First-principles data

| Compound | Space group | Theory | Result |
|---|---|---|---|
| LiLaRhSb | F-43m | PET-OMAD-S (machine-learned potential) | cell volume V (16 atoms) 313.5 Å³ |
| Hg<sub>2</sub>SO<sub>4</sub> (mercurous sulphate) | P2/c | r2SCAN meta-GGA | cell volume V (Z = 2) 236.7 Å³; volume per atom 16.91 Å³ |
| rhombohedral barium titanium oxide | R3m | DFT (PBEsol) | cell volume V (hexagonal axes) 190.4 Å³; number of formula units Z 3; volume per atom 12.69 Å³ |
| ScInSe<sub>3</sub> | P2<sub>1</sub>/m | rev-vdW-DF2 | cell volume V 275.9 Å³; number of formula units Z 2 |
| rock-salt LaP | Fm-3m | DFT (PBE) | cell volume V 221.3 Å³; number of atoms in the cell 8 |
| Ni<sub>8</sub>Zn | I4/mmm | HSE06 hybrid DFT | cell volume V 204.2 Å³; number of atoms in the cell 18 |
| Cd<sub>4</sub>Zn<sub>2</sub>Te<sub>5</sub>S | P1 | PET-MAD-S 1.6+D3(BJ) (machine-learned potential) | cell volume V 364.5 Å³; number of atoms in the cell 12 |
| CdMnTe2 | Cm | MACE-MPA-0+D3(BJ) (machine-learned potential) | cell volume V 266.7 Å³; number of atoms in the cell 8; volume per atom 33.33 Å³ |